First-principles data

Ti3Fe8Sn (R3m) by DFT-r2SCAN (remark: metallic, and in good metals electrons carry most of the heat) → bulk/shear modulus ratio 1.62, longitudinal sound velocity vL 5.91 km/s, shear sound velocity 3.44 km/s, mean acoustic wave velocity 3.82 km/s, Debye temperature 476 K, κ_min 1.2 W/m·K
calcium magnesium dioxide (CaMgO2) (No. 59) by DFT-r2SCAN → bulk/shear modulus ratio 1.46, longitudinal sound velocity vL 8.66 km/s, shear sound velocity 5.18 km/s, mean acoustic wave velocity 5.73 km/s, Debye temperature 754 K, κ_min 2.1 W/m·K
Sc6Mg5Bi (Cmmm) by DFT-r2SCAN (remark: metallic, and in good metals electrons carry most of the heat) → bulk/shear modulus ratio 2.18, longitudinal sound velocity vL 4.94 km/s, shear sound velocity 2.64 km/s, mean acoustic wave velocity 2.94 km/s, Debye temperature 307 K, κ_min 0.70 W/m·K
Dy3Rh3Ga8 (No. 71) by DFT-r2SCAN (remark: metallic, and in good metals electrons carry most of the heat) → bulk/shear modulus ratio 1.92, longitudinal sound velocity vL 4.46 km/s, shear sound velocity 2.48 km/s, mean acoustic wave velocity 2.76 km/s, Debye temperature 315 K, κ_min 0.77 W/m·K
MnSiO3 (I41/a) by r2SCAN+U → bulk/shear modulus ratio 2.26, longitudinal sound velocity vL 7.86 km/s, shear sound velocity 4.14 km/s, mean acoustic wave velocity 4.63 km/s, Debye temperature 638 K, κ_min 1.9 W/m·K
MgNiRhAl (No. 216) by DFT-r2SCAN (remark: metallic, and in good metals electrons carry most of the heat) → bulk/shear modulus ratio 2.53, longitudinal sound velocity vL 5.93 km/s, shear sound velocity 3.01 km/s, mean acoustic wave velocity 3.38 km/s, Debye temperature 426 K, κ_min 1.2 W/m·K
Ti2PdAuAl2 (P-6m2) by DFT-r2SCAN (remark: metallic, and in good metals electrons carry most of the heat) → bulk/shear modulus ratio 2.26, longitudinal sound velocity vL 5.39 km/s, shear sound velocity 2.85 km/s, mean acoustic wave velocity 3.18 km/s, Debye temperature 376 K, κ_min 0.97 W/m·K
Ir4ZnB3 (No. 47) by DFT-r2SCAN (remark: metallic, and in good metals electrons carry most of the heat) → bulk/shear modulus ratio 2.97, longitudinal sound velocity vL 5.03 km/s, shear sound velocity 2.43 km/s, mean acoustic wave velocity 2.73 km/s, Debye temperature 360 K, κ_min 1.1 W/m·K
Zr6AuSn2 (No. 189) by DFT-r2SCAN (remark: metallic, and in good metals electrons carry most of the heat) → bulk/shear modulus ratio 2.13, longitudinal sound velocity vL 4.85 km/s, shear sound velocity 2.61 km/s, mean acoustic wave velocity 2.91 km/s, Debye temperature 307 K, κ_min 0.70 W/m·K
In2TeSe (P-6m2) by r2SCAN+rVV10 → bulk/shear modulus ratio 1.75, longitudinal sound velocity vL 2.83 km/s, shear sound velocity 1.61 km/s, mean acoustic wave velocity 1.79 km/s, Debye temperature 167 K, κ_min 0.33 W/m·K
europium calcium oxoborate (Ca4EuO(BO3)3) (No. 8) by DFT-r2SCAN → bulk/shear modulus ratio 2.46, longitudinal sound velocity vL 6.59 km/s, shear sound velocity 3.39 km/s, mean acoustic wave velocity 3.79 km/s, Debye temperature 486 K, κ_min 1.4 W/m·K
Zr3Ta2Ga3 (P63/mcm) by DFT-r2SCAN (remark: metallic, and in good metals electrons carry most of the heat) → bulk/shear modulus ratio 1.58, longitudinal sound velocity vL 5.34 km/s, shear sound velocity 3.13 km/s, mean acoustic wave velocity 3.47 km/s, Debye temperature 389 K, κ_min 0.91 W/m·K
Sr2Ag3Au (No. 8) by DFT-r2SCAN (remark: metallic, and in good metals electrons carry most of the heat) → bulk/shear modulus ratio 2.56, longitudinal sound velocity vL 3.18 km/s, shear sound velocity 1.61 km/s, mean acoustic wave velocity 1.81 km/s, Debye temperature 184 K, κ_min 0.41 W/m·K
Nb2Mn3Rh (No. 194) by DFT-r2SCAN (remark: metallic, and in good metals electrons carry most of the heat) → bulk/shear modulus ratio 1.59, longitudinal sound velocity vL 5.73 km/s, shear sound velocity 3.35 km/s, mean acoustic wave velocity 3.72 km/s, Debye temperature 450 K, κ_min 1.1 W/m·K
HfV6P4 (No. 187) by DFT-r2SCAN (remark: metallic, and in good metals electrons carry most of the heat) → bulk/shear modulus ratio 2.12, longitudinal sound velocity vL 6.66 km/s, shear sound velocity 3.58 km/s, mean acoustic wave velocity 4.00 km/s, Debye temperature 500 K, κ_min 1.4 W/m·K
Ca3Ag2Sn3 (No. 63) by DFT-r2SCAN (remark: metallic, and in good metals electrons carry most of the heat) → bulk/shear modulus ratio 1.77, longitudinal sound velocity vL 4.05 km/s, shear sound velocity 2.30 km/s, mean acoustic wave velocity 2.56 km/s, Debye temperature 256 K, κ_min 0.55 W/m·K